{"formula": "CoMn3V4", "sg": "Pmmm", "xc": "DFT (r2SCAN)", "second-order elastic constant C44 [GPa]": 102, "second-order elastic constant C55 [GPa]": 91.6, "second-order elastic constant C66 [GPa]": 103}